{"formula": "Cr2MnB2", "sg": "P4/mbm, tetragonal", "xc": "r2SCAN", "Drude plasma frequency [eV]": 1.62, "Fermi velocity v_F (rms) [×10⁵ m/s]": 1.81, "ρ_0 × λ [×10⁻¹⁶ Ω m²]": 37.0, "lowest free-carrier plasma energy [eV]": 1.49, "ω_p,max [eV]": 1.85, "ρ × λ (best axis) [×10⁻¹⁶ Ω m²]": 30.8}
{"formula": "AgGa4Sn", "sg": "C2/m, monoclinic", "xc": "r2SCAN", "Drude plasma frequency [eV]": 6.42, "Fermi velocity v_F (rms) [×10⁵ m/s]": 9.56, "ρ_0 × λ [×10⁻¹⁶ Ω m²]": 12.1, "lowest free-carrier plasma energy [eV]": 5.74, "ω_p,max [eV]": 7.12, "ρ × λ (best axis) [×10⁻¹⁶ Ω m²]": 10.7}
{"formula": "IrBi3", "sg": "Im-3", "xc": "r2SCAN+rVV10", "Drude plasma frequency [eV]": 0.86, "Fermi velocity v_F (rms) [×10⁵ m/s]": 4.09, "ρ_0 × λ [×10⁻¹⁶ Ω m²]": 309}
{"formula": "MoFe14Al", "sg": "Cmmm, orthorhombic", "xc": "r2SCAN", "Drude plasma frequency [eV]": 3.29, "Fermi velocity v_F (rms) [×10⁵ m/s]": 3.01, "ρ_0 × λ [×10⁻¹⁶ Ω m²]": 15.9, "lowest free-carrier plasma energy [eV]": 2.41, "ω_p,max [eV]": 3.70, "ρ × λ (best axis) [×10⁻¹⁶ Ω m²]": 12.6}
{"formula": "MoPd4Pt5", "sg": "P4/mmm", "xc": "r2SCAN", "Drude plasma frequency [eV]": 5.97, "Fermi velocity v_F (rms) [×10⁵ m/s]": 3.95, "ρ_0 × λ [×10⁻¹⁶ Ω m²]": 6.44, "lowest free-carrier plasma energy [eV]": 3.68, "ω_p,max [eV]": 6.84, "ρ × λ (best axis) [×10⁻¹⁶ Ω m²]": 4.83}
{"formula": "Ag3In8Ga", "sg": "Pm-3m", "xc": "r2SCAN", "Drude plasma frequency [eV]": 6.33, "Fermi velocity v_F (rms) [×10⁵ m/s]": 10.7, "ρ_0 × λ [×10⁻¹⁶ Ω m²]": 13.8}
{"formula": "Ti4Pt2Ga5", "sg": "P2/m", "xc": "r2SCAN", "Drude plasma frequency [eV]": 2.13, "Fermi velocity v_F (rms) [×10⁵ m/s]": 2.87, "ρ_0 × λ [×10⁻¹⁶ Ω m²]": 35.1, "lowest free-carrier plasma energy [eV]": 1.81, "ω_p,max [eV]": 2.31, "ρ × λ (best axis) [×10⁻¹⁶ Ω m²]": 30.7}
{"formula": "LaCu2In5", "sg": "Immm, orthorhombic", "xc": "r2SCAN", "Drude plasma frequency [eV]": 4.43, "Fermi velocity v_F (rms) [×10⁵ m/s]": 7.61, "ρ_0 × λ [×10⁻¹⁶ Ω m²]": 20.0, "lowest free-carrier plasma energy [eV]": 3.73, "ω_p,max [eV]": 5.01, "ρ × λ (best axis) [×10⁻¹⁶ Ω m²]": 16.3}
{"formula": "SrAu5", "sg": "R32, rhombohedral", "xc": "r2SCAN", "Drude plasma frequency [eV]": 4.55, "Fermi velocity v_F (rms) [×10⁵ m/s]": 8.24, "ρ_0 × λ [×10⁻¹⁶ Ω m²]": 20.2, "lowest free-carrier plasma energy [eV]": 4.14, "ω_p,max [eV]": 5.27, "ρ × λ (best axis) [×10⁻¹⁶ Ω m²]": 15.3}
{"formula": "V5W2Cr", "sg": "I4/mmm, tetragonal", "xc": "r2SCAN", "Drude plasma frequency [eV]": 6.11, "Fermi velocity v_F (rms) [×10⁵ m/s]": 4.31, "ρ_0 × λ [×10⁻¹⁶ Ω m²]": 6.15, "lowest free-carrier plasma energy [eV]": 6.08, "ω_p,max [eV]": 6.13, "ρ × λ (best axis) [×10⁻¹⁶ Ω m²]": 6.14}
{"formula": "SrMgZn", "sg": "P-62m", "xc": "r2SCAN", "Drude plasma frequency [eV]": 4.16, "Fermi velocity v_F (rms) [×10⁵ m/s]": 5.30, "ρ_0 × λ [×10⁻¹⁶ Ω m²]": 16.6, "lowest free-carrier plasma energy [eV]": 3.88, "ω_p,max [eV]": 4.67, "ρ × λ (best axis) [×10⁻¹⁶ Ω m²]": 12.3}
{"formula": "Mg8AuSn2", "sg": "Immm, orthorhombic", "xc": "r2SCAN", "Drude plasma frequency [eV]": 4.24, "Fermi velocity v_F (rms) [×10⁵ m/s]": 7.81, "ρ_0 × λ [×10⁻¹⁶ Ω m²]": 22.7, "lowest free-carrier plasma energy [eV]": 3.77, "ω_p,max [eV]": 4.82, "ρ × λ (best axis) [×10⁻¹⁶ Ω m²]": 18.8}